Simulation summary

ZnSiAs2 in R3m / r2SCAN / magnetic moment: 0.00 μ_B/atom
Cu₂CN₂ in I4/mmm, No. 139, -1.5% biaxial strain in the (100) plane / PBEsol / static εr: 16.0
LuIn3 in Pm-3m / optB86b-vdW / lowest zone-center optical phonon frequency (negative if imaginary): 86.97 cm-1
MnNi₂ in I4/mmm, No. 139 / r²SCAN+rVV10 / volume: 11.2 Å³ per atom
TcH in P6₃/mmc, No. 194 / r2SCAN / formation energy: -0.08 eV atom⁻¹
Li₃YAs₂ in P-3m1, No. 164 / PBE / volume: 17.6 Å³ per atom
NiAs-type TiAs / PBEsol / formation energy: -0.97 eV atom⁻¹
Mn₂Co₆H in Fm-3m, No. 225 / r2SCAN / magnetic moment: 1.96 μ_B/atom